First-principles data

[DFT (r2SCAN)] CaGaAsO [P63mc]: direction-averaged hole mass mh (harmonic mean) = 0.235 m₀
[DFT (r2SCAN)] MgCu2SiSe4 [Pmn21]: direction-averaged hole mass mh (harmonic mean) = 0.534 m₀
[DFT (PBEsol)] LaFClI [R3m] (remark: doubtful): direction-averaged hole mass mh (harmonic mean) = 0.849 m₀
[r2SCAN+D3(BJ)] C3H6N10O3 [P1], at 8 GPa (remark: doubtful): direction-averaged hole mass mh (harmonic mean) = 1.779 m₀
[DFT (LDA)] CuNCO [P21/m]: direction-averaged hole mass mh (harmonic mean) = 1.758 m₀
[mTASK] Ag3TaTe4 [P-43m]: direction-averaged hole mass mh (harmonic mean) = 0.516 m₀
[DFT (PBEsol)] AgCd2AlS4 [I-42m] (remark: doubtful): direction-averaged hole mass mh (harmonic mean) = 0.635 m₀
[DFT (PBEsol)] TeSeO4 [Ima2], biaxial ε∥ = -1.5%, (100) plane: direction-averaged hole mass mh (harmonic mean) = 1.235 m₀, strain energy = 1.890 meV per atom, average of the two in-plane principal stresses (tension taken as positive) = -0.992 GPa